Within r2SCAN meta-GGA, tetragonal SrFe2As2 (I4/mmm) is found to have a principal EFG component Vzz at the As site of 0.92 ×10²¹ V/m², an electric field gradient asymmetry η at the arsenic nucleus of 0.40, a size of the As NMR quadrupolar coupling CQ of 6.95 MHz and a highest NQR transition frequency for As of 3.56 MHz.
Within r2SCAN meta-GGA, W5Mo4Cr (P4/mmm) is found to have a principal EFG component Vzz at the Cr site of -1.92 ×10²¹ V/m², an electric field gradient asymmetry η at the chromium nucleus of 0.00, a size of the Cr NMR quadrupolar coupling CQ of 6.97 MHz and a highest NQR transition frequency for Cr of 3.48 MHz.
Within r²SCAN+rVV10, KInBrCl (P4mm) is found to have a principal EFG component Vzz at the Cl site of 3.53 ×10²¹ V/m², an electric field gradient asymmetry η at the chlorine nucleus of 0.00, a size of the Cl NMR quadrupolar coupling CQ of 6.98 MHz and a highest NQR transition frequency for Cl of 3.49 MHz.
monoclinic K3MnCr2Se6 (C2/m) was studied in r2SCAN meta-GGA, where its principal EFG component Vzz at the Mn site equals 3.20 ×10²¹ V/m², its electric field gradient asymmetry η at the manganese nucleus equals 0.30, its size of the Mn NMR quadrupolar coupling CQ equals 25.5 MHz, its highest NQR transition frequency for Mn equals 7.52 MHz, its principal EFG component Vzz at the Cr site equals -1.06 ×10²¹ V/m² and its electric field gradient asymmetry η at the chromium nucleus equals 0.78.